{"formula": "orthorhombic Sr2BiGaS5", "sg": "Cmc21", "xc": "r²SCAN+rVV10", "shear modulus μ [GPa]": 26.6, "elastic modulus [GPa]": 68.0, "ν": 0.28, "D_calc [g/cm3]": 4.68, "bulk modulus of elasticity [GPa]": 50.9, "Ranganathan–Ostoja-Starzewski anisotropy index": 0.74}
{"formula": "ZrTaB4", "sg": "P6/mmm", "xc": "r²SCAN", "shear modulus μ [GPa]": 229, "elastic modulus [GPa]": 539}
{"formula": "monoclinic Rb3Y2ScSe3S3", "sg": "C2/m", "xc": "r²SCAN", "shear modulus μ [GPa]": 28, "elastic modulus [GPa]": 68}
{"formula": "Ba3MoN3", "sg": "P63/m", "xc": "r²SCAN+rVV10", "shear modulus μ [GPa]": 24.4, "elastic modulus [GPa]": 62.1, "ν": 0.27, "D_calc [g/cm3]": 5.43, "bulk modulus of elasticity [GPa]": 43.9, "Ranganathan–Ostoja-Starzewski anisotropy index": 0.19}
{"formula": "monoclinic Ni2GeSi", "sg": "P21/m", "xc": "r²SCAN", "shear modulus μ [GPa]": 79, "elastic modulus [GPa]": 204}
{"formula": "orthorhombic MnTi3O8", "sg": "Cmmm", "xc": "r²SCAN+U", "shear modulus μ [GPa]": 121, "elastic modulus [GPa]": 311}
{"formula": "monoclinic Ca2TiRuO6", "sg": "P21/c", "xc": "r²SCAN", "shear modulus μ [GPa]": 97, "elastic modulus [GPa]": 250}
{"formula": "trigonal CaLaPt2Ga2", "sg": "P-3m1", "xc": "r²SCAN", "shear modulus μ [GPa]": 21.3, "elastic modulus [GPa]": 58.4, "ν": 0.37, "D_calc [g/cm3]": 9.02, "bulk modulus of elasticity [GPa]": 58.4, "Ranganathan–Ostoja-Starzewski anisotropy index": 1.4}
{"formula": "monoclinic MgFeF5", "sg": "P21/c", "xc": "r²SCAN+U", "shear modulus μ [GPa]": 40.0, "elastic modulus [GPa]": 99.4, "ν": 0.24, "D_calc [g/cm3]": 3.42, "bulk modulus of elasticity [GPa]": 61.7, "Ranganathan–Ostoja-Starzewski anisotropy index": 1.1}
{"formula": "triclinic Lu5Y11O24", "sg": "P1", "xc": "r²SCAN", "shear modulus μ [GPa]": 68.6, "elastic modulus [GPa]": 179, "ν": 0.31, "D_calc [g/cm3]": 6.36, "bulk modulus of elasticity [GPa]": 154, "Ranganathan–Ostoja-Starzewski anisotropy index": 0.10}
{"formula": "orthorhombic Cs2Se3", "sg": "Cmc21", "xc": "r²SCAN+rVV10", "shear modulus μ [GPa]": 7.6, "elastic modulus [GPa]": 19.4, "ν": 0.28, "D_calc [g/cm3]": 4.51, "bulk modulus of elasticity [GPa]": 14.4, "Ranganathan–Ostoja-Starzewski anisotropy index": 0.43}
{"formula": "rhombohedral Ag5IO6", "sg": "R-3c", "xc": "r²SCAN", "shear modulus μ [GPa]": 16.2, "elastic modulus [GPa]": 46.2, "ν": 0.42, "D_calc [g/cm3]": 7.74, "bulk modulus of elasticity [GPa]": 100, "Ranganathan–Ostoja-Starzewski anisotropy index": 0.41}
{"formula": "orthorhombic Fe4GaAl3", "sg": "Pmmm", "xc": "r²SCAN", "shear modulus μ [GPa]": 81.1, "elastic modulus [GPa]": 204, "ν": 0.26, "D_calc [g/cm3]": 6.08, "bulk modulus of elasticity [GPa]": 141, "Ranganathan–Ostoja-Starzewski anisotropy index": 1.9}
{"formula": "orthorhombic Ca4PdZn3", "sg": "Pmm2", "xc": "r²SCAN", "shear modulus μ [GPa]": 17.7, "elastic modulus [GPa]": 45.9, "ν": 0.30, "D_calc [g/cm3]": 3.78, "bulk modulus of elasticity [GPa]": 37.3, "Ranganathan–Ostoja-Starzewski anisotropy index": 0.58}
{"formula": "cubic ScNi", "sg": "Pm-3m", "xc": "r²SCAN", "shear modulus μ [GPa]": 49, "elastic modulus [GPa]": 129}
{"formula": "tetragonal Sc2ZrIn3", "sg": "P4/mmm", "xc": "r²SCAN", "shear modulus μ [GPa]": 46.4, "elastic modulus [GPa]": 117, "ν": 0.26, "D_calc [g/cm3]": 6.58, "bulk modulus of elasticity [GPa]": 81.1, "Ranganathan–Ostoja-Starzewski anisotropy index": 0.58}
{"formula": "Nb2Al3", "sg": "Fdd2", "xc": "r²SCAN", "shear modulus μ [GPa]": 86.9, "elastic modulus [GPa]": 218, "ν": 0.26, "D_calc [g/cm3]": 5.45, "bulk modulus of elasticity [GPa]": 149, "Ranganathan–Ostoja-Starzewski anisotropy index": 0.09}
{"formula": "rhombohedral Mo4Te5Se3", "sg": "R3m", "xc": "r²SCAN+rVV10", "shear modulus μ [GPa]": 29, "elastic modulus [GPa]": 70}
{"formula": "hexagonal YCu2Zn3", "sg": "P6/mmm", "xc": "r²SCAN", "shear modulus μ [GPa]": 51.7, "elastic modulus [GPa]": 133, "ν": 0.29, "D_calc [g/cm3]": 7.29, "bulk modulus of elasticity [GPa]": 105, "Ranganathan–Ostoja-Starzewski anisotropy index": 0.04}
{"formula": "Zr4AsTe5", "sg": "C2/m", "xc": "r²SCAN", "shear modulus μ [GPa]": 19, "elastic modulus [GPa]": 46}
{"formula": "orthorhombic BaLaCuSi3", "sg": "Fmmm", "xc": "r²SCAN", "shear modulus μ [GPa]": 53.6, "elastic modulus [GPa]": 130, "ν": 0.21, "D_calc [g/cm3]": 5.04, "bulk modulus of elasticity [GPa]": 73.7, "Ranganathan–Ostoja-Starzewski anisotropy index": 0.10}
{"formula": "orthorhombic Y3Co3Al", "sg": "Cmcm", "xc": "r²SCAN", "shear modulus μ [GPa]": 30.2, "elastic modulus [GPa]": 80.6, "ν": 0.33, "D_calc [g/cm3]": 5.72, "bulk modulus of elasticity [GPa]": 80.0, "Ranganathan–Ostoja-Starzewski anisotropy index": 0.18}
{"formula": "tetragonal CaRh2PdC", "sg": "P4/mmm", "xc": "r²SCAN", "shear modulus μ [GPa]": 68.2, "elastic modulus [GPa]": 181, "ν": 0.33, "D_calc [g/cm3]": 8.36, "bulk modulus of elasticity [GPa]": 169, "Ranganathan–Ostoja-Starzewski anisotropy index": 0.69}
{"formula": "tetragonal Gd4AsSe3", "sg": "I4/mmm", "xc": "r²SCAN", "shear modulus μ [GPa]": 47, "elastic modulus [GPa]": 117}
{"formula": "cubic perovskite CsMgF3", "xc": "r²SCAN", "shear modulus μ [GPa]": 43, "elastic modulus [GPa]": 107}
{"formula": "CeHf3O8", "sg": "P-1", "xc": "r²SCAN", "shear modulus μ [GPa]": 68, "elastic modulus [GPa]": 173}
{"formula": "hexagonal MoIr3", "sg": "P63/mmc", "xc": "r²SCAN", "shear modulus μ [GPa]": 203, "elastic modulus [GPa]": 514}
{"formula": "monoclinic GeSbSe", "sg": "C2/m", "xc": "r²SCAN+rVV10", "shear modulus μ [GPa]": 15.0, "elastic modulus [GPa]": 37.6, "ν": 0.25, "D_calc [g/cm3]": 5.34, "bulk modulus of elasticity [GPa]": 23.5, "Ranganathan–Ostoja-Starzewski anisotropy index": 2.1}
{"formula": "monoclinic CrTi2S6", "sg": "C2/m", "xc": "r²SCAN+rVV10", "shear modulus μ [GPa]": 18.2, "elastic modulus [GPa]": 47.5, "ν": 0.30, "D_calc [g/cm3]": 3.27, "bulk modulus of elasticity [GPa]": 32.0, "Ranganathan–Ostoja-Starzewski anisotropy index": 9.4}
{"formula": "cubic TiFeNiGa", "sg": "F-43m", "xc": "r²SCAN", "shear modulus μ [GPa]": 87.3, "elastic modulus [GPa]": 223, "ν": 0.28, "D_calc [g/cm3]": 7.71, "bulk modulus of elasticity [GPa]": 168, "Ranganathan–Ostoja-Starzewski anisotropy index": 0.57}
{"formula": "β-Be(OH)2", "xc": "r²SCAN", "shear modulus μ [GPa]": 42, "elastic modulus [GPa]": 101}
{"formula": "tetragonal Ta2Ga", "sg": "I4/mcm", "xc": "r²SCAN", "shear modulus μ [GPa]": 131, "elastic modulus [GPa]": 324}